Calculated properties

The (112) surface of Be2SeS (P-4m2) was studied in DD-RSH-CAM, as a correction to r²SCAN, where its depth of the valence band maximum below the vacuum level from DD-RSH-CAM equals 6.96 eV and its surface DD-RSH-CAM electron affinity equals 3.01 eV.